According to r2SCAN+D4, AtIBr₂ in Cmc2₁ has an E_form of -0.4 eV atom⁻¹.